First-principles data

We ran DFT-PBEsol on rutile CrO2 (space group P42/mnm) and found that its cell volume is 55.81 Å³ and its number of atoms in the cell is 6.
We ran DFT (r2SCAN) on W$_5$Al (space group Cmmm, orthorhombic) and found that its cell volume is 188.4 Å³ and its number of formula units Z is 2.